Simulation summary

AgCuFe2O4 (P-6m2) | r2SCAN+U | CBM effective mass: 3.30 m_e
CuMo2O7 (P2/c) | r2SCAN | CBM effective mass: 4.20 m_e
YCuSe2 (R-3m) | TASK | CBM effective mass: 0.75 m_e
RbNaPtH2 (R3m) | EV93 | CBM effective mass: 0.57 m_e
Cs2LaAcO4 (P2/m) | r2SCAN | CBM effective mass: 0.57 m_e
OsOF3 (Cmcm) | r2SCAN+rVV10 | CBM effective mass: 0.63 m_e
Rb3KSn2I12 (P1) | PBEsol | CBM effective mass: 0.54 m_e
Sr2InRhO5 (Cmc2_1) | r2SCAN | CBM effective mass: 0.73 m_e
RbMoO2F3 (Imma) | r2SCAN | CBM effective mass: 4.20 m_e
CsK2IrH6 (Fm-3m) | r2SCAN | CBM effective mass: 1.10 m_e
Mg2Al2S3Te2 (P-3m1) | SCAN+rVV10 | CBM effective mass: 0.34 m_e
SrMgAmRuO6 (Pc) | r2SCAN | CBM effective mass: 5.10 m_e
SrAg2TeSe (P3m1) | r2SCAN+rVV10 | CBM effective mass: 0.16 m_e
Cs2TlPCl6 (Fm-3m) | r2SCAN+rVV10 | CBM effective mass: 0.36 m_e
SrLu2Se4 (Pnma) | r2SCAN+rVV10 | CBM effective mass: 0.44 m_e
PbTaNbV2O11 (R3m), -2% biaxial strain parallel to (0001) | r2SCAN | CBM effective mass: 0.91 m_e
Rb2ZnS2 (Ibam) | PBEsol | CBM effective mass: 0.27 m_e
Cs4Ca2Te3S (Cm) | HSE12 | CBM effective mass: 0.31 m_e
CaO3 (Aea2) | PBEsol | CBM effective mass: 1.45 m_e
Na2TlAcBr6 (R3) | r2SCAN+rVV10 | CBM effective mass: 1.80 m_e
Al4PAs3 (Pmm2) | HSE06 | CBM effective mass: 0.30 m_e
LiNbTe2 (P63/mmc) | optB88-vdW | CBM effective mass: 0.54 m_e
hafnia (Pa-3) | MVS | CBM effective mass: 0.68 m_e
CeCoCr2O8 (Cm) | r2SCAN+U | CBM effective mass: 5.60 m_e
C12H33F12N6NaO12Si2 (P-1) | r2SCAN+rVV10 | CBM effective mass: 8.40 m_e
Nb3TeBr4Cl3 (P3m1) | r2SCAN+rVV10 | CBM effective mass: 2.90 m_e
Kr (P63/mmc), at 1 GPa | TASK | CBM effective mass: 0.47 m_e [experimental value: Kr (solid, Fm-3m) at ambient pressure: electron mass = 0.5 m_e (from Wannier series of methyl iodide impurity, impurity absorption spectra)]
K4NaI5 (R-3m) | r2SCAN+rVV10 | CBM effective mass: 0.33 m_e
LiTlPuCl6 (P-31c) | r2SCAN+rVV10 | CBM effective mass: 22.00 m_e
TaI2Br2 (Immm) | r2SCAN+rVV10 | CBM effective mass: 1.90 m_e
KSrMnCl6 (C2/c) | r2SCAN+U+rVV10 | CBM effective mass: 24.00 m_e
magnesium indium telluride (P-42m) | MS2 | CBM effective mass: 0.15 m_e